First-principles data

Within PET-OMAD-S (machine-learned potential), dolomite CaMgC2O6 (R-3, rhombohedral) is found to have a unit cell volume (hexagonal axes) of 318.8 Å³ and a number of formula units Z of 3.
PtZn3 (I4/mmm) was studied in r²SCAN, where its unit cell volume (Z = 2) equals 111.4 Å³.
Within r2SCAN+rVV10, CsPdBr3 (Fmmm) is found to have a unit cell volume of 1616 Å³, a number of formula units Z of 8 and a volume per atom of 40.39 Å³.
Within r²SCAN, Sr2CoNiGe2N (Cm, monoclinic) is found to have a unit cell volume (Z = 2) of 262.6 Å³ and a volume per atom of 18.76 Å³.
CsPm(SO4)2 (P-3, trigonal) was studied in r²SCAN, where its unit cell volume equals 222.5 Å³ and its number of formula units Z equals 1.
Y2RuZn (P4/mmm, tetragonal) was studied in LDA, where its unit cell volume (Z = 1) equals 78.72 Å³.
Within r²SCAN, Ti2Si (P63/mmc, hexagonal) is found to have a unit cell volume (6 atoms) of 89.76 Å³ and a volume per atom of 14.96 Å³.
In3BN4 (P3m1, trigonal) was studied in PBE, where its unit cell volume (8 atoms) equals 110.7 Å³ and its volume per atom equals 13.83 Å³.
CuScCl4 (I-4, tetragonal) was studied in r2SCAN+D3(BJ)+SOC, where its unit cell volume equals 302.0 Å³, its number of formula units Z equals 2 and its volume per atom equals 25.17 Å³.
Within LDA, ZrVI6 (P-31m, trigonal) (remark: not the ground state) is found to have a unit cell volume (Z = 1) of 270.2 Å³.
Within r2SCAN+rVV10, BaRh2Sb2 (I4/mmm) is found to have a unit cell volume (10 atoms) of 245.0 Å³ and a volume per atom of 24.50 Å³.
Within r²SCAN, CdZn2S2Se (Cmc21, orthorhombic) is found to have a unit cell volume (Z = 4) of 535.8 Å³ and a volume per atom of 22.33 Å³.